Simulation summary

r2SCAN with HSE06's shift predicts that non-crystalline Si-La-Zr-Al-O-N (cation ratio Si:La:Zr:Al = 54:18:15:13, N/(N+O) = 0.32) (remark: a learned potential made the glass) has a theoretical Tauc gap energy E_T of 4.36 eV and a n(633 nm) of 1.922.
r2SCAN with HSE06's shift predicts that non-crystalline aluminum tantalum tellurium oxide (Al/(Al+Ta+Te) = 0.14, Ta/(Al+Ta+Te) = 0.09) (remark: a learned potential made the glass) has a theoretical Tauc gap energy E_T of 3.495 eV and a n(633 nm) of 2.084.